Computed values

| compound | space group | method | result |
|---|---|---|---|
| La3AlVSe7 | P63 | r2SCAN+rVV10 | root-mean-square displacement of selenium along the c axis at 298 K 0.097 angstrom; u_rms,⊥c(Se, 298 K) 0.096 angstrom |
| ordered CdSe0.25S0.75 | R3m | r2SCAN+rVV10 | root-mean-square displacement of cadmium along the c axis at 298 K 0.144 angstrom; u_rms,⊥c(Cd, 298 K) 0.145 angstrom; root-mean-square displacement of selenium along the c axis at 298 K 0.130 angstrom; u_rms,⊥c(Se, 298 K) 0.139 angstrom; root-mean-square displacement of sulfur along the c axis at 298 K 0.128 angstrom; u_rms,⊥c(S, 298 K) 0.126 angstrom |